DFT results

aluminium monosulfide (#10), temperature: 300 by Boltzmann equation in r2SCAN -> mean κ_lat at T = 300 K obtained by solving the phonon Boltzmann equation with r2SCAN force constants 11.37 W/m-K, κ_lat along the lowest-conductivity axis (T = 300 K, r²SCAN) 4.84 W/m-K, ratio of the largest to the smallest principal lattice thermal conductivity at 300 K calculated with r2SCAN 4.2, r2SCAN average phonon linewidth-to-frequency ratio at 300 K 0.8 %, off-diagonal share of the lattice thermal conductivity at 300 K from r2SCAN Boltzmann transport 1.48 %